First-principles data

r2SCAN+U run on α-quartz-type iron phosphate (space group P3121), temperature: 300 K finished: isochoric heat capacity = 1.96 MJ/(m³ K)
DFT-r2SCAN run on Ce2(CN2)N2 (space group P-3m1), temperature: 300 K finished: isochoric heat capacity = 2.03 MJ/(m³ K)
DFT-r2SCAN run on germanium dioxide (space group I-4m2), temperature: 600 K finished: isochoric heat capacity = 2.16 MJ/(m³ K)
DFT-r2SCAN run on LaTa3O9 (space group Pnma), at 300 K finished: isochoric heat capacity = 2.58 MJ/(m³ K), cubic forces at classical thermal displacements percent of harmonic = 13
DFT-r2SCAN run on BaBiTaO6 (space group P-31c), temperature: 600 K finished: isochoric heat capacity = 2.33 MJ/(m³ K), cubic forces at classical thermal displacements percent of harmonic = 22